Simulation summary

Within DFT (r2SCAN), CuAl5S8 thiospinel is found to have a heat capacity at 50 K and constant volume of 38 J/(mol K), a heat capacity at 100 K and constant volume of 130 J/(mol K), a heat capacity at 200 K and constant volume of 252 J/(mol K), a heat capacity at 298 K and constant volume of 298 J/(mol K), a heat capacity at 600 K and constant volume of 336 J/(mol K) and a heat capacity at 1000 K and constant volume of 344 J/(mol K).
NiCo6Ag in P4/mmm (at 9 GPa) was studied in PBEsol+DMFT, where its Sommerfeld coefficient γ equals 177.76 mJ/(mol K²).
Within DFT (r2SCAN), Li2La3Pb4 in C2/m is found to have a formation energy relative to the convex hull of 17 meV per atom, a cohesive energy E_c of 3.61 eV per atom, a DOS(E_F) of 0.43 per eV per atom, an unrenormalised electronic heat capacity coefficient of 9.18 mJ/(mol K²), a crystallographic density D_x of 8.15 g/cc and a heat of formation with spin-orbit effects included of -0.730 eV per atom.
Within DFT (r2SCAN), Rh2AuSn2 in P4/mbm is found to have a formation energy relative to the convex hull of 61 meV per atom, a cohesive energy E_c of 4.49 eV per atom, a DOS(E_F) of 0.49 per eV per atom, an unrenormalised electronic heat capacity coefficient of 5.80 mJ/(mol K²), a crystallographic density D_x of 12.09 g/cc and a heat of formation with spin-orbit effects included of -0.319 eV per atom.
ScVCrSn in F-43m was studied in r2SCAN, quasi-harmonic to first order, at constant pressure, with the electrons' part, if any, where its heat capacity at constant pressure at 300 K (r2SCAN) equals 95.2 J/(mol K).
Within PBEsol+DMFT, the (100) surface plane of Pd5Au2Te in I4/mmm (film thickness 4.1 Å) is found to have a Sommerfeld coefficient γ of 8.624 mJ/(mol K²).
Within DFT (r2SCAN), Ba2In2Sn7 in C2/m is found to have a formation energy relative to the convex hull of 128 meV per atom, a cohesive energy E_c of 3.15 eV per atom, a DOS(E_F) of 0.38 per eV per atom, an unrenormalised electronic heat capacity coefficient of 9.8 mJ/(mol K²), a crystallographic density D_x of 6.18 g/cc and a heat of formation with spin-orbit effects included of -0.275 eV per atom.
Within PBEsol+DMFT, Zr2VSe3Te3 in P3m1 is found to have a Sommerfeld coefficient γ of 26.541 mJ/(mol K²).
Within DFT (r2SCAN), Cu2Cr3TiSe8 in R-3m is found to have a formation energy relative to the convex hull of 2 meV per atom, a cohesive energy E_c of 3.90 eV per atom, a DOS(E_F) of 0.31 per eV per atom, an unrenormalised electronic heat capacity coefficient of 10.2 mJ/(mol K²) and a crystallographic density D_x of 5.64 g/cc.
Within r2SCAN+U, Ni2NbBO6 in Pnma is found to have a S_vib(50 K) of 5 J/(mol K), a S_vib(100 K) of 27 J/(mol K), a S_vib(200 K) of 90 J/(mol K), a S_vib(298 K) of 149 J/(mol K), a S_vib(600 K) of 289 J/(mol K) and a S_vib(1000 K) of 407 J/(mol K).
BaAl2 in Fd-3m was studied in DFT (r2SCAN), where its formation energy relative to the convex hull equals 59 meV per atom, its cohesive energy E_c equals 3.31 eV per atom, its DOS(E_F) equals 0.52 per eV per atom, its unrenormalised electronic heat capacity coefficient equals 3.69 mJ/(mol K²) and its crystallographic density D_x equals 4.13 g/cc.
L10 VIr (strained +5.4% in shear between [110] and [001]) was studied in PBEsol+DMFT, where its Sommerfeld coefficient γ equals 6.626 mJ/(mol K²).
Ba2CoWO6 in Fm-3m was studied in r2SCAN+U, where its heat capacity at 50 K and constant volume equals 42 J/(mol K), its heat capacity at 100 K and constant volume equals 101 J/(mol K), its heat capacity at 200 K and constant volume equals 170 J/(mol K), its heat capacity at 298 K and constant volume equals 203 J/(mol K), its heat capacity at 600 K and constant volume equals 235 J/(mol K) and its heat capacity at 1000 K and constant volume equals 244 J/(mol K).
Mo2CrPd8 in C2/m was studied in DFT (r2SCAN), where its formation energy relative to the convex hull equals 26 meV per atom, its cohesive energy E_c equals 4.41 eV per atom, its DOS(E_F) equals 0.77 per eV per atom, its unrenormalised electronic heat capacity coefficient equals 20.0 mJ/(mol K²) and its crystallographic density D_x equals 11.1 g/cc.
Within DFT (r2SCAN), LaPd8Ga4 in I4/mmm is found to have a formation energy relative to the convex hull of 58 meV per atom, a cohesive energy E_c of 4.39 eV per atom, a DOS(E_F) of 0.44 per eV per atom, an unrenormalised electronic heat capacity coefficient of 13.5 mJ/(mol K²) and a crystallographic density D_x of 10.05 g/cc.
Within r2SCAN+rVV10, Rb2GeS3 in C2/m is found to have a heat capacity at 50 K and constant volume of 62.4 J/(mol K), a heat capacity at 100 K and constant volume of 99.0 J/(mol K), a heat capacity at 200 K and constant volume of 128.4 J/(mol K), a heat capacity at 298 K and constant volume of 138.6 J/(mol K), a heat capacity at 600 K and constant volume of 146.4 J/(mol K) and a heat capacity at 1000 K and constant volume of 148.8 J/(mol K).